{"formula": "V3Ta4", "sg": "R-3", "xc": "r2SCAN meta-GGA", "cell volume V (hexagonal axes) [Å³]": 677.2, "number of atoms in the cell": 42, "volume per atom [Å³]": 16.12}